Calculated properties

HeCs2PdI6 (Fm-3m) by r2SCAN+rVV10 => volume of the conventional unit cell (Z = 4) 1504 Å³
SrRh6Sb4 (No. 187) by r2SCAN => unit cell volume (Z = 1) 202.7 Å³, volume per atom 18.43 Å³
NbVS3Te (No. 156) by rVV10 => volume of the unit cell (Z = 1) 125.6 Å³
Fr2SeBr6 (No. 225) by r2SCAN+rVV10 => unit cell volume (36 atoms) 1262 Å³
Lu2Sc2Si3 (No. 187) by PBEsol => cell volume (Z = 1) 171.2 Å³
Hf5Te4 (No. 87) by r2SCAN+rVV10 => cell volume V 429.1 Å³, number of atoms in the cell 18
PtNiAgCu5 (No. 25) by PBE => unit cell volume 104.3 Å³, number of formula units Z 1
Rb2PdH6 (No. 225) by PBEsol => unit cell volume 603.5 Å³, number of atoms in the cell 36
Au2AgSn (No. 123) by PBEsol => cell volume (Z = 1) 74.80 Å³
YInS3 (No. 62) by r2SCAN+SOC => volume of the unit cell 442.4 Å³, number of atoms in the cell 20
phenakite-type Li2BeF4 by PET-OMATPES (a learned potential that was trained on r2SCAN), at its own relaxed structure and not DFT's => conventional cell volume (hexagonal axes, 126 atoms) 1336 Å³, volume per atom 10.60 Å³
PtCoOSe (No. 160) by PET-MAD-S 1.6 (machine-learned potential) => volume of the unit cell (hexagonal axes) 163.6 Å³, number of formula units Z 3
antiperovskite Ca3PbO by PBEsol => volume of the unit cell (Z = 1) 111.0 Å³
InTe (C2/m) by LDA => unit cell volume (8 atoms) 236.0 Å³
BaPdGe3 (No. 107) by MACE-MPA-0 (machine-learned potential) => cell volume (Z = 2) 225.0 Å³
Ti4ZrTe10 (No. 164) by optPBE-vdW => conventional cell volume 432.9 Å³, number of atoms in the cell 15, volume per atom 28.86 Å³
CrCoGe (No. 194) by r2SCAN => unit cell volume 74.88 Å³, number of atoms in the cell 6, volume per atom 12.48 Å³
Sn3CdO4 (Amm2) by rVV10 => unit cell volume (Z = 2) 293.3 Å³
Ba3Hf2ZrP6 (C2/m) by PET-OMat-S (machine-learned potential) => volume of the unit cell 596.5 Å³, number of formula units Z 2
Hg5S3Te2 (R3m) by PET-OMat-S (machine-learned potential) => volume of the unit cell (hexagonal axes) 926.0 Å³, number of formula units Z 3, volume per atom 30.87 Å³
NaCa2Sb3O10 (No. 123) by r2SCAN => volume of the conventional unit cell (16 atoms) 221.0 Å³, volume per atom 13.81 Å³
Ni3TiO5 (No. 2) by r2SCAN+U => volume of the conventional unit cell 530.8 Å³, number of formula units Z 6
Zr4GaSi (No. 97) by HSE06 => cell volume V 237.9 Å³, number of formula units Z 2
Ca2ZrTiO6 (No. 38) by PBE => cell volume V 278.2 Å³, number of formula units Z 2
RbSrNpCl6 (No. 163) by r2SCAN+rVV10 => cell volume V (18 atoms) 625.0 Å³
Bi2InSbTe6 (No. 6) by PBE+D3 => unit cell volume (10 atoms) 337.5 Å³
FeTiSiO5 (No. 15) by r2SCAN+U => unit cell volume (Z = 4) 364.8 Å³
BaMg2MnSe4 (No. 63) by r2SCAN+rVV10 => cell volume 780.8 Å³, number of formula units Z 4
Pb2CdWO6 (No. 5) by r2SCAN => cell volume 282.2 Å³, number of formula units Z 2, volume per atom 14.11 Å³
Sc2Zr3Rh2 (No. 12) by r2SCAN => unit cell volume (14 atoms) 293.6 Å³, volume per atom 20.97 Å³
Ga2SnTe4 (No. 97) by r2SCAN+rVV10 => unit cell volume (Z = 2) 432.9 Å³
WTa2Pt (P4/mmm) by LDA => unit cell volume 64.35 Å³, number of atoms in the cell 4